Calculations on CuZr4Ge (space group No. 97) with r2SCAN yield an energy above the convex hull of 28 meV per atom, a cohesive energy E_c of 5.53 eV per atom, a DOS(E_F) of 1.22 per eV per atom, an unenhanced Sommerfeld coefficient γ of 17.28 mJ/(mol K²) and a calculated density of 7.06 g/cm^3.